DFT results

ordered RbTa0.5Nb0.5O3 (space group Imm2, no. 44), [010], [100] shear strain component = +1.12% by TASK -> CBM effective mass 0.61 m0
pyrite-type PbO2 (space group Pa-3), (221) surface by r2SCAN meta-GGA -> γ_surf 0.8 J m⁻²
ZnGa2S2Te2 (space group C2, no. 5) by r2SCAN+D3(BJ)-ATM -> wavenumber of the lowest-lying optical phonon at the Brillouin zone centre (negative if imaginary) 68.54 cm-1, average electronic part of the relative permittivity 7.307, directionally averaged long-wavelength refractive index 2.703
ordered Hf0.75Zr0.25O2 (space group P1, no. 1), point defect V(O), on the 1a site, fractional coordinates 0.34, 0.64, 0.6 by r2SCAN with HSE06 band edges (remark: further charges may be stable) -> (+/2+) double donor level above the valence band 3.52 eV, (+/2+) double donor level below the conduction band 2.26 eV, (0/+) donor level above the valence band 4.04 eV, (0/+) donor level below the conduction band 1.74 eV
CaZrSi2O7 (space group C2) by r2SCAN with HSE06 band edges -> p-type Fermi-level pinning energy relative to the valence band maximum 1.79 eV, n-type pinning energy below the conduction band minimum 1.03 eV
RbLuMgSe3 (space group Cmcm, no. 63) by r2SCAN+rVV10 -> CBM effective mass 0.51 m0
ZrAuInSn (space group Pmmm) by PET-OMat-S (machine-learned potential) -> wavenumber of the lowest-lying optical phonon at the Brillouin zone centre (negative if imaginary) 54.67 cm-1
ordered Bi2Te2.5Se0.5 (space group C2/m, no. 12), hole-type charge carriers by r2SCAN + SOC (remark: The undoped crystal's own electrons and holes change the coefficient by 10 μV/K or more up to 10²¹ per cm³ at 300 K, up to 10²¹ at 600 K and up to 10²¹ at 900 K, and the second set's often at heavier doping and lower temperature too. Those values, of which some even have their sign reversed, hang on the overlap, and on giving electrons and holes the same relaxation time. r2SCAN can close a real gap. HSE06 gives these bands no gap) -> Seebeck coefficient at 600 K and a carrier concentration of 1e+18 cm⁻³ -29 μV K⁻¹, Seebeck coefficient at 600 K and a carrier concentration of 1e+19 cm⁻³ -28 μV K⁻¹, Seebeck coefficient at 600 K and a carrier concentration of 1e+20 cm⁻³ -23 μV K⁻¹, Seebeck coefficient at 600 K and a carrier concentration of 1e+21 cm⁻³ 20 μV K⁻¹
SrSn2Ge2 (space group P-3m1, no. 164) by r2SCAN meta-GGA -> shortest Sn–Ge bond length 2.72 Å, shortest Sr–Ge bond length 3.31 Å
BAl3P3As (space group P3m1, no. 156) by DFT (PBEsol) -> theoretical minimum vertical band gap 0.390 eV
ordered Rb0.5Na0.5VO3 (space group C2/c, no. 15) by r2SCAN meta-GGA -> EFG tensor eigenvalue V_zz for Rb -3.49 ×10²¹ V/m², asymmetry parameter η of the Rb EFG tensor 0.41, magnitude of the Rb quadrupole coupling constant 11.3 MHz, highest Rb NQR frequency 5.79 MHz, EFG tensor eigenvalue V_zz for Na 0.53 ×10²¹ V/m², asymmetry parameter η of the Na EFG tensor 0.93
HoGeSi (space group Cmcm, no. 63) by r2SCAN meta-GGA (remark: 4f moments left out) -> net magnetic moment μ 0.0 μ_B/atom
cubic ScS(100)/cubic MgS(100) contact, coincidence cell 2 by r2SCAN+rVV10 with HSE06 band edges (remark: this method failed a lab check: a barrier's change between two metals on one substrate) -> n-type Schottky barrier height 0.590 eV, p-type Schottky barrier height 3.24 eV
C13H13F3O2 (space group P-1, no. 2) by r2SCAN+rVV10 -> per-atom electron population of the occupied F(2p) states 5.1, VBM-referenced center of mass of the occupied F 2p partial DOS -5.91 eV
Ba3Sb2O8(01-15) surface (space group R-3m, no. 166) by the study of adsorption in HSE06+D4 (starting from r2SCAN's structures) -> energy change on hydrogen adsorption using the HSE06 hybrid functional with Grimme's D4 dispersion -0.23 eV
CsAgSnBr6 (space group P312, no. 149) by r2SCAN+rVV10 -> average net Bader charge per Cs atom 0.88 e, average net Bader charge per Ag atom 0.54 e, average net Bader charge per Sn atom 1.81 e, average net Bader charge per Br atom -0.54 e